Simulation summary

YCu4Ag (F-43m) by DFT (r2SCAN) → unscreened plasma energy of free electrons 3.74 eV, lowest plasmon 10.03 eV, plasmonic quality −ε1/ε2 at 633 nm 0.16, sunlight absorbed by an opaque piece 37 %, daylight through a 10 nm film 25 %, mean interband ε2 from 800 to 2500 nm 34
Ra5Al5Pb (P-6m2) by DFT (r2SCAN) → unscreened plasma energy of free electrons 1.85 eV, least unscreened plasma energy over polarisations 1.54 eV, lowest plasmon 9.25 eV, sunlight absorbed by an opaque piece 47 %, daylight through a 10 nm film 23 %, width of hyperbolic range 0.00 eV
La2SiN3 (Cmce) by DFT (r2SCAN) → unscreened plasma energy of free electrons 3.23 eV, least unscreened plasma energy over polarisations 2.68 eV, lowest plasmon 1.47 eV, width of clear window above plasmon 0.26 eV, sunlight absorbed by an opaque piece 66 %, daylight through a 10 nm film 84 %
HfNiAl2 (P4/mmm) by DFT (r2SCAN) → unscreened plasma energy of free electrons 5.13 eV, least unscreened plasma energy over polarisations 4.90 eV, lowest plasmon 17.81 eV, plasmonic quality −ε1/ε2 at 633 nm 0.02, sunlight absorbed by an opaque piece 42 %, daylight through a 10 nm film 26 %
VIrPtZn (P4mm) by DFT (r2SCAN) → unscreened plasma energy of free electrons 4.24 eV, least unscreened plasma energy over polarisations 3.35 eV, lowest plasmon 12.73 eV, plasmonic quality −ε1/ε2 at 633 nm 0.14, sunlight absorbed by an opaque piece 37 %, daylight through a 10 nm film 16 %
Ca3Rh4Ge4 (I-43m) by DFT (r2SCAN) → unscreened plasma energy of free electrons 2.59 eV, lowest plasmon 13.82 eV, sunlight absorbed by an opaque piece 47 %, daylight through a 10 nm film 34 %, mean interband ε2 from 800 to 2500 nm 37
Sr2CaYS4 (P2/m) by DFT (r2SCAN) → unscreened plasma energy of free electrons 3.43 eV, least unscreened plasma energy over polarisations 3.23 eV, lowest plasmon 1.63 eV, width of clear window above plasmon 2.37 eV, sunlight absorbed by an opaque piece 66 %, daylight through a 10 nm film 95 %
Sc2ZrN3 (Immm) by DFT (r2SCAN) → unscreened plasma energy of free electrons 5.62 eV, least unscreened plasma energy over polarisations 5.47 eV, lowest plasmon 2.04 eV, width of clear window above plasmon 0.62 eV, plasmonic quality −ε1/ε2 at 633 nm 1.2, sunlight absorbed by an opaque piece 41 %
MoRh6Pt (P4/mmm) by DFT (r2SCAN) → unscreened plasma energy of free electrons 6.19 eV, least unscreened plasma energy over polarisations 5.57 eV, lowest plasmon 9.25 eV, plasmonic quality −ε1/ε2 at 633 nm 0.58, sunlight absorbed by an opaque piece 23 %, daylight through a 10 nm film 9 %
Zr3AgGa3 (C2/m) by DFT (r2SCAN) → unscreened plasma energy of free electrons 2.53 eV, least unscreened plasma energy over polarisations 2.23 eV, lowest plasmon 15.24 eV, plasmonic quality −ε1/ε2 at 633 nm 0.03, sunlight absorbed by an opaque piece 47 %, daylight through a 10 nm film 32 %
Sr3Ag2In (P4/mmm) by DFT (r2SCAN) → unscreened plasma energy of free electrons 4.48 eV, least unscreened plasma energy over polarisations 3.52 eV, lowest plasmon 7.11 eV, plasmonic quality −ε1/ε2 at 633 nm 0.15, sunlight absorbed by an opaque piece 37 %, daylight through a 10 nm film 39 %
Nb2RhPd6 (C2/m) by DFT (r2SCAN) → unscreened plasma energy of free electrons 3.33 eV, least unscreened plasma energy over polarisations 2.92 eV, lowest plasmon 9.54 eV, sunlight absorbed by an opaque piece 37 %, daylight through a 10 nm film 13 %, width of hyperbolic range 0.00 eV
SrAuZn11 (C2/m) by DFT (r2SCAN) → unscreened plasma energy of free electrons 5.84 eV, least unscreened plasma energy over polarisations 4.94 eV, lowest plasmon 11.53 eV, plasmonic quality −ε1/ε2 at 633 nm 0.66, sunlight absorbed by an opaque piece 24 %, daylight through a 10 nm film 16 %
Sc6AsP2Se3 (C2/m) by DFT (r2SCAN) → unscreened plasma energy of free electrons 3.75 eV, least unscreened plasma energy over polarisations 2.99 eV, lowest plasmon 1.48 eV, width of clear window above plasmon 0.00 eV, sunlight absorbed by an opaque piece 59 %, daylight through a 10 nm film 54 %
CsCl-type neptunium monotelluride by r2SCAN+rVV10 → unscreened plasma energy of free electrons 2.78 eV, lowest plasmon 14.98 eV, sunlight absorbed by an opaque piece 63 %, daylight through a 10 nm film 45 %, mean interband ε2 from 800 to 2500 nm 12
LaMgSn2 (I-42m) by DFT (r2SCAN) → unscreened plasma energy of free electrons 1.70 eV, least unscreened plasma energy over polarisations 1.42 eV, lowest plasmon 12.87 eV, sunlight absorbed by an opaque piece 42 %, daylight through a 10 nm film 16 %, width of hyperbolic range 0.00 eV
LaNiRhGe2 (I-4m2) by DFT (r2SCAN) → unscreened plasma energy of free electrons 4.33 eV, least unscreened plasma energy over polarisations 3.67 eV, lowest plasmon 14.04 eV, sunlight absorbed by an opaque piece 47 %, daylight through a 10 nm film 31 %, width of hyperbolic range 0.00 eV
W4Pt5Cu (P4/mmm) by DFT (r2SCAN) → unscreened plasma energy of free electrons 5.42 eV, least unscreened plasma energy over polarisations 3.76 eV, lowest plasmon 14.11 eV, plasmonic quality −ε1/ε2 at 633 nm 0.04, sunlight absorbed by an opaque piece 35 %, daylight through a 10 nm film 15 %
La2Pt4Ge3Bi (P-4m2) by DFT (r2SCAN) → unscreened plasma energy of free electrons 4.39 eV, least unscreened plasma energy over polarisations 3.64 eV, lowest plasmon 13.03 eV, plasmonic quality −ε1/ε2 at 633 nm 0.21, sunlight absorbed by an opaque piece 42 %, daylight through a 10 nm film 35 %
Mg4Pt5Sn6 (R3m) by DFT (r2SCAN) → unscreened plasma energy of free electrons 5.78 eV, least unscreened plasma energy over polarisations 5.03 eV, lowest plasmon 14.64 eV, plasmonic quality −ε1/ε2 at 633 nm 1.4, sunlight absorbed by an opaque piece 29 %, daylight through a 10 nm film 50 %
ScNiAl (Pnma) by DFT (r2SCAN) → unscreened plasma energy of free electrons 3.58 eV, least unscreened plasma energy over polarisations 2.82 eV, lowest plasmon 15.13 eV, plasmonic quality −ε1/ε2 at 633 nm 0.02, sunlight absorbed by an opaque piece 40 %, daylight through a 10 nm film 21 %
ScMnPd2 (Fm-3m) by DFT (r2SCAN) → unscreened plasma energy of free electrons 6.68 eV, lowest plasmon 9.60 eV, plasmonic quality −ε1/ε2 at 633 nm 0.23, sunlight absorbed by an opaque piece 36 %, daylight through a 10 nm film 52 %, mean interband ε2 from 800 to 2500 nm 8.4
NbRhPt (Cmcm) by DFT (r2SCAN) → unscreened plasma energy of free electrons 4.32 eV, least unscreened plasma energy over polarisations 3.41 eV, lowest plasmon 12.81 eV, sunlight absorbed by an opaque piece 39 %, daylight through a 10 nm film 16 %, width of hyperbolic range 0.00 eV
NiCu5Zn6 (Immm) by DFT (r2SCAN) → unscreened plasma energy of free electrons 8.05 eV, least unscreened plasma energy over polarisations 7.52 eV, lowest plasmon 13.51 eV, plasmonic quality −ε1/ε2 at 633 nm 1.9, sunlight absorbed by an opaque piece 21 %, daylight through a 10 nm film 46 %